First-principles data

With PBEsol+DMFT, we obtain for RuZn₆ (Fm-3m) a γel of 6.958 mJ/(mol K²).